[r2SCAN+rVV10] BeTe (P6₃mc, hexagonal): lattice thermal conductivity in its best direction at 300 K by the Boltzmann equation in r2SCAN = 62.94 W/(m K)
[r2SCAN+rVV10] Zn₂CdI₆ (Fdd2, orthorhombic), temperature: 300: lattice thermal conductivity in its best direction at 300 K by the Boltzmann equation in r2SCAN = 0.26 W/(m K), mean lattice thermal conductivity with one isotope of each element at 300 K by the Boltzmann equation in r2SCAN = 0.20 W/(m K), share of the heat-carrying phonons' scattering that is by four-phonon collisions at 300 K by the Boltzmann equation in r2SCAN = 33.4 %, free path beyond which half of the heat is carried at 300 K by the Boltzmann equation in r2SCAN = 2.6 nm, lattice thermal conductivity along a at 300 K by the Boltzmann equation in r2SCAN = 0.26 W/(m K), lattice thermal conductivity along b at 300 K by the Boltzmann equation in r2SCAN = 0.19 W/(m K)
[r2SCAN meta-GGA] ZrCa₂O₄ (Pbca, orthorhombic), temperature: 300: lattice thermal conductivity in its best direction at 300 K by the Boltzmann equation in r2SCAN = 5.21 W/(m K), mean lattice thermal conductivity with one isotope of each element at 300 K by the Boltzmann equation in r2SCAN = 4.81 W/(m K), share of the heat-carrying phonons' scattering that is by four-phonon collisions at 300 K by the Boltzmann equation in r2SCAN = 8.1 %, free path beyond which half of the heat is carried at 300 K by the Boltzmann equation in r2SCAN = 24.6 nm, lattice thermal conductivity along a at 300 K by the Boltzmann equation in r2SCAN = 5.21 W/(m K), lattice thermal conductivity along b at 300 K by the Boltzmann equation in r2SCAN = 4.51 W/(m K)
[r2SCAN+rVV10] InZnAsSe (R3m, rhombohedral): lattice thermal conductivity in its best direction at 300 K by the Boltzmann equation in r2SCAN = 10.59 W/(m K)